Q: What does DFT (r2SCAN) give for MgCu2-type YbPt₂?
A: The imaginary part of the interband dielectric function at 0.5 eV is 97, the imaginary part of the interband dielectric function at 0.75 eV is 57, the imaginary part of the interband dielectric function at 1 eV is 35, the imaginary part of the interband dielectric function at 1.25 eV is 20, the imaginary part of the interband dielectric function at 1.5 eV is 24 and the imaginary part of the interband dielectric function at 2 eV is 16.

Task: estimate the DFT (r2SCAN) result for tetragonal intermetallic PtGaAl₄ (I4₁/amd, no. 141).
Answer: imaginary part of the interband dielectric function at 0.5 eV 47, imaginary part of the interband dielectric function at 0.75 eV 16, imaginary part of the interband dielectric function at 1 eV 8.7, imaginary part of the interband dielectric function at 1.25 eV 6.0, imaginary part of the interband dielectric function at 1.5 eV 6.9 and imaginary part of the interband dielectric function at 2 eV 14

Task: estimate the DFT (r2SCAN) result for CaSc4O6 (Cmcm).
Answer: imaginary part of the interband dielectric function at 3 eV 0.46 and imaginary part of the interband dielectric function at 5 eV 0.34

Task: estimate the DFT (r2SCAN) result for orthorhombic intermetallic SrCa₂Cu (Cmcm, no. 63).
Answer: imaginary part of the interband dielectric function at 3 eV 2.8 and imaginary part of the interband dielectric function at 5 eV 2.2

Q: What does DFT (r2SCAN) give for trigonal intermetallic Ni₂IrZn₆ (P-3m1, no. 164)?
A: The imaginary part of the interband dielectric function at 0.5 eV is 79, the imaginary part of the interband dielectric function at 0.75 eV is 58, the imaginary part of the interband dielectric function at 1 eV is 35, the imaginary part of the interband dielectric function at 1.25 eV is 28, the imaginary part of the interband dielectric function at 1.5 eV is 22 and the imaginary part of the interband dielectric function at 2 eV is 19.

Q: What does DFT (r2SCAN) give for rhombohedral calcium indium nitride (Ca₂InN) (R-3m, no. 166)?
A: The imaginary part of the interband dielectric function at 0.5 eV is 48, the imaginary part of the interband dielectric function at 0.75 eV is 14, the imaginary part of the interband dielectric function at 1 eV is 11, the imaginary part of the interband dielectric function at 1.25 eV is 10, the imaginary part of the interband dielectric function at 1.5 eV is 8.7 and the imaginary part of the interband dielectric function at 2 eV is 3.5.

Task: estimate the r2SCAN+rVV10 result for tetragonal SbTe₃ (P4/mmm, no. 123).
Answer: imaginary part of the interband dielectric function at 3 eV 1.6 and imaginary part of the interband dielectric function at 5 eV 0.45

Task: estimate the DFT (r2SCAN) result for hexagonal intermetallic ScPd₃Ga₂ (P6₃/mmc, no. 194).
Answer: imaginary part of the interband dielectric function at 0.5 eV 90, imaginary part of the interband dielectric function at 0.75 eV 53, imaginary part of the interband dielectric function at 1 eV 30, imaginary part of the interband dielectric function at 1.25 eV 18, imaginary part of the interband dielectric function at 1.5 eV 13 and imaginary part of the interband dielectric function at 2 eV 7.4

Q: What does r2SCAN+rVV10 give for orthorhombic yttrium aluminum antimonide (Y₂AlSb) (Amm2, no. 38)?
A: The imaginary part of the interband dielectric function at 0.5 eV is 14, the imaginary part of the interband dielectric function at 0.75 eV is 32, the imaginary part of the interband dielectric function at 1 eV is 20, the imaginary part of the interband dielectric function at 1.25 eV is 12, the imaginary part of the interband dielectric function at 1.5 eV is 10 and the imaginary part of the interband dielectric function at 2 eV is 11.

Q: What does DFT (r2SCAN) give for orthorhombic barium strontium silver germanide (BaSrAgGe₃) (Fmmm, no. 69)?
A: The imaginary part of the interband dielectric function at 0.5 eV is 10, the imaginary part of the interband dielectric function at 0.75 eV is 16, the imaginary part of the interband dielectric function at 1 eV is 23, the imaginary part of the interband dielectric function at 1.25 eV is 16, the imaginary part of the interband dielectric function at 1.5 eV is 12 and the imaginary part of the interband dielectric function at 2 eV is 19.

Q: What does DFT (r2SCAN) give for cubic intermetallic Y₂CuGa (Fm-3m, no. 225)?
A: The imaginary part of the interband dielectric function at 3 eV is 13 and the imaginary part of the interband dielectric function at 5 eV is 7.3.

Task: estimate the DFT (r2SCAN) result for Sr3Mg2Al7 (R-3m).
Answer: imaginary part of the interband dielectric function at 0.5 eV 71, imaginary part of the interband dielectric function at 0.75 eV 54, imaginary part of the interband dielectric function at 1 eV 40, imaginary part of the interband dielectric function at 1.25 eV 33, imaginary part of the interband dielectric function at 1.5 eV 26 and imaginary part of the interband dielectric function at 2 eV 23

Task: estimate the DFT (r2SCAN) result for cubic intermetallic CaAcZnGa (F-43m, no. 216).
Answer: imaginary part of the interband dielectric function at 3 eV 7.1 and imaginary part of the interband dielectric function at 5 eV 4.7

Task: estimate the DFT (r2SCAN) result for cubic intermetallic HfNi₄Au (F-43m, no. 216).
Answer: imaginary part of the interband dielectric function at 3 eV 12 and imaginary part of the interband dielectric function at 5 eV 9.0

Task: estimate the DFT (r2SCAN) result for rhombohedral intermetallic RhIrPdPt (R3m, no. 160).
Answer: imaginary part of the interband dielectric function at 3 eV 17 and imaginary part of the interband dielectric function at 5 eV 4.7

Task: estimate the DFT (r2SCAN) result for GdB2C2 (P4/mbm).
Answer: imaginary part of the interband dielectric function at 3 eV 4.9 and imaginary part of the interband dielectric function at 5 eV 5.6

Task: estimate the DFT (r2SCAN) result for hexagonal Y₄C₂SbS (P-6m2, no. 187).
Answer: imaginary part of the interband dielectric function at 0.5 eV 19, imaginary part of the interband dielectric function at 0.75 eV 11, imaginary part of the interband dielectric function at 1 eV 5.7, imaginary part of the interband dielectric function at 1.25 eV 9.8, imaginary part of the interband dielectric function at 1.5 eV 10 and imaginary part of the interband dielectric function at 2 eV 8.2

Task: estimate the DFT (r2SCAN) result for trigonal intermetallic Sc₂Pd₃Cu (P-3m1, no. 164).
Answer: imaginary part of the interband dielectric function at 0.5 eV 104, imaginary part of the interband dielectric function at 0.75 eV 31, imaginary part of the interband dielectric function at 1 eV 15, imaginary part of the interband dielectric function at 1.25 eV 12, imaginary part of the interband dielectric function at 1.5 eV 9.7 and imaginary part of the interband dielectric function at 2 eV 9.4

Q: What does r2SCAN+rVV10 give for Sb5Se (Imm2)?
A: The imaginary part of the interband dielectric function at 0.5 eV is 101, the imaginary part of the interband dielectric function at 0.75 eV is 60, the imaginary part of the interband dielectric function at 1 eV is 74, the imaginary part of the interband dielectric function at 1.25 eV is 75, the imaginary part of the interband dielectric function at 1.5 eV is 51 and the imaginary part of the interband dielectric function at 2 eV is 24.

Q: What does DFT (r2SCAN) give for Ce5Al (P6/mmm)?
A: The imaginary part of the interband dielectric function at 3 eV is 17 and the imaginary part of the interband dielectric function at 5 eV is 7.3.

Task: estimate the DFT (r2SCAN) result for hexagonal zirconium ruthenium germanide (Zr₆RuGe₂) (P-62m, no. 189).
Answer: imaginary part of the interband dielectric function at 0.5 eV 94, imaginary part of the interband dielectric function at 0.75 eV 59, imaginary part of the interband dielectric function at 1 eV 41, imaginary part of the interband dielectric function at 1.25 eV 28, imaginary part of the interband dielectric function at 1.5 eV 26 and imaginary part of the interband dielectric function at 2 eV 17

Task: estimate the DFT (r2SCAN) result for orthorhombic intermetallic HfNb₁₁ (Cmmm, no. 65).
Answer: imaginary part of the interband dielectric function at 0.5 eV 121, imaginary part of the interband dielectric function at 0.75 eV 37, imaginary part of the interband dielectric function at 1 eV 21, imaginary part of the interband dielectric function at 1.25 eV 18, imaginary part of the interband dielectric function at 1.5 eV 16 and imaginary part of the interband dielectric function at 2 eV 14

Task: estimate the DFT (r2SCAN) result for V2Cr2Al (R-3m).
Answer: imaginary part of the interband dielectric function at 3 eV 27 and imaginary part of the interband dielectric function at 5 eV 9.4

Task: estimate the DFT (r2SCAN) result for orthorhombic intermetallic Mg₆In₅Sn (Immm, no. 71).
Answer: imaginary part of the interband dielectric function at 3 eV 9.1 and imaginary part of the interband dielectric function at 5 eV 1.4

Task: estimate the DFT (r2SCAN) result for tetragonal intermetallic MgGaSn₂ (P4/mmm, no. 123).
Answer: imaginary part of the interband dielectric function at 3 eV 10 and imaginary part of the interband dielectric function at 5 eV 1.6

Task: estimate the r2SCAN+rVV10 result for tetragonal thallium tin selenide (Tl₄SnSe₃) (I4/mcm, no. 140).
Answer: imaginary part of the interband dielectric function at 3 eV 25 and imaginary part of the interband dielectric function at 5 eV 7.9

Task: estimate the DFT (r2SCAN) result for hexagonal intermetallic FePt₂ (P-62m, no. 189).
Answer: imaginary part of the interband dielectric function at 0.5 eV 43, imaginary part of the interband dielectric function at 0.75 eV 43, imaginary part of the interband dielectric function at 1 eV 36, imaginary part of the interband dielectric function at 1.25 eV 31, imaginary part of the interband dielectric function at 1.5 eV 29 and imaginary part of the interband dielectric function at 2 eV 25

Q: What does DFT (r2SCAN) give for orthorhombic Cu₂AlTeSe₂ (Cmc2₁, no. 36)?
A: The imaginary part of the interband dielectric function at 3 eV is 1.9 and the imaginary part of the interband dielectric function at 5 eV is 7.6.

Q: What does DFT (r2SCAN) give for tetragonal intermetallic Mg₂GaSn (P4/mmm, no. 123)?
A: The imaginary part of the interband dielectric function at 3 eV is 15 and the imaginary part of the interband dielectric function at 5 eV is 2.2.

Q: What does r2SCAN+rVV10 give for Ba6In2OF (Fm-3m)?
A: The imaginary part of the interband dielectric function at 3 eV is 6.3 and the imaginary part of the interband dielectric function at 5 eV is 2.9.

Q: What does DFT (r2SCAN) give for hexagonal intermetallic La₃PdPt₂Pb₃ (P-62m, no. 189)?
A: The imaginary part of the interband dielectric function at 3 eV is 14 and the imaginary part of the interband dielectric function at 5 eV is 9.4.

Q: What does DFT (r2SCAN) give for ZrAuAl (P63mc)?
A: The imaginary part of the interband dielectric function at 3 eV is 13 and the imaginary part of the interband dielectric function at 5 eV is 11.